Simulation summary

At the r2SCAN level, L12 ScGa₃ shows a cell volume (4 atoms) of 67.56 Å³.
According to optB86b-vdW, ZrGeS₃Se in No. 36 has a unit-cell volume (Z = 4) of 535.1 Å³.
At the PBEsol level, RuCo₃Si₄ in No. 146 shows a unit-cell volume (hexagonal axes, 24 atoms) of 269.0 Å³ and a volume per atom of 11.21 Å³.
At the r2SCAN+rVV10 level, Sc₂S₃ in No. 71 shows a cell volume V of 212.6 Å³ and a number of atoms in the cell of 10.
At the r2SCAN level, Mg4Cu3Ga in P4/mmm shows a unit cell volume (8 atoms) of 127.6 Å³.
According to SOGGA, InHgBi2Sb2 in Pm has a unit cell volume of 172.3 Å³, a number of atoms in the cell of 6 and a volume per atom of 28.71 Å³.
At the r2SCAN level, HfTiO₄ in No. 6 shows a conventional cell volume (6 atoms) of 61.74 Å³.
At the PET-MAD-S 1.6 (machine-learned potential) level, Si₅GeN₈ in No. 9 shows a unit cell volume of 599.7 Å³, a number of atoms in the cell of 56 and a volume per atom of 10.71 Å³.
According to PBE+U, SrNiGe₂O₆ in No. 15 has a unit cell volume (40 atoms) of 514.8 Å³.
According to PBEsol, wurtzite CdSe has a cell volume V of 113.0 Å³ and a number of formula units Z of 2.
At the MEAM (force field) level, CSi₃ in No. 156 shows a volume of the conventional unit cell (4 atoms) of 60.41 Å³ and a volume per atom of 15.10 Å³.
At the r2SCAN level, PaIr₃B₂ in No. 191 shows a unit cell volume of 86.94 Å³ and a number of formula units Z of 1.